With r²SCANh, we obtain for CrOsO4 (P21/c) a magnetic moment of 0.0 μB/atom.
Calculations on Tm3InN (Pm-3m) with r2SCAN meta-GGA (remark: 4f moments left out) yield a magnetic moment of 0.0 μB/atom.
Calculations on Pd14CuGe (Amm2) with r2SCAN meta-GGA yield a magnetic moment of 0.2 μB/atom.
With r2SCAN meta-GGA, we obtain for HoTi3Sn (P-3) (remark: 4f moments left out; the magnetic order is undecided) a magnetic moment of 0.1 μB/atom.
With r2SCAN meta-GGA, we obtain for V2RhPt8 (C2/m) a magnetic moment of 0.1 μB/atom.
Calculations on Ca2CoIr (R3m) with r²SCAN+rVV10 yield a magnetic moment of 0.0 μB/atom.
With optB86b-vdW, we obtain for Ge7CF32 (I-43m) a magnetic moment of 0.0 μB/atom.
Calculations on Na2Ag3Cl8 (C2/m) with r²SCAN+rVV10 yield a magnetic moment of 0.0 μB/atom.
With optB86b-vdW, we obtain for ordered InSe0.5S0.5 (P3m1) a magnetic moment of 0.0 μB/atom.
With optB86b-vdW, we obtain for hexagonal GeSe a magnetic moment of 0.0 μB/atom.
Calculations on Sc2VIr5B2 (P4/mbm) with r2SCAN meta-GGA yield a magnetic moment of 0.0 μB/atom.
With r2SCAN meta-GGA, we obtain for Ta2MnFe3 (R-3m) a magnetic moment of 1.3 μB/atom.
Calculations on Mn5Te4 (I4/m) (spins alternating (001) planes) with r2SCAN meta-GGA yield a magnetic moment of 0.0 μB/atom.
With MGGAC, we obtain for GdPd2In3 (P6/mmm) a magnetic moment of 1.2 μB/atom.
Calculations on Ni3O8 (R-3) with DFT (PBEsol) (remark: not the ground state) yield a magnetic moment of 0.3 μB/atom.
Calculations on Ca2ScNpN4 (P2/m) with r2SCAN meta-GGA yield a magnetic moment of 0.2 μB/atom.
Calculations on Zr2TeI2 (P6_3/mmc) with rev-vdW-DF2 yield a magnetic moment of 0.0 μB/atom.
With r2SCAN meta-GGA, we obtain for Co5Ga (C2/m) a magnetic moment of 1.4 μB/atom.
Calculations on ZnNiCr4Se8 (F-43m) with r2SCAN meta-GGA yield a magnetic moment of 0.7 μB/atom.
Calculations on Ti3SiC2 (P6_3/mmc) with HSE06+D3 yield a magnetic moment of 0.0 μB/atom.
With r²SCAN+rVV10, we obtain for MnIn18Ga17As35Se (Pm) a magnetic moment of 0.0 μB/atom.
Calculations on Y2Sc2ZrP3 (P-3m1) with r²SCAN+rVV10 (remark: the magnetic order is undecided) yield a magnetic moment of 0.1 μB/atom.
With r²SCAN+D3(BJ), we obtain for C10H8Cl2CuI2N2 (P-1) a magnetic moment of 0.0 μB/atom.
Calculations on a (10-10) film of Zr3CoNi2Al3 (about 12 Å thick (on the ordered crystal's own axes), with Fe for the outermost Ni) with optB88-vdW yield a magnetic moment of 0.0 μB/atom.